With r²SCAN, we obtain for orthorhombic LaNi5Ge3 (Cmcm, orthorhombic) a mean Bader charge (La) of 1.58 e, a mean Bader charge (Ni) of -0.20 e and a mean Bader charge (Ge) of -0.19 e. With r²SCAN, we obtain for Y3Zn2Al (P4/mmm) a mean Bader charge (Y) of 1.44 e, a mean Bader charge (Zn) of -1.43 e and a mean Bader charge (Al) of -1.46 e.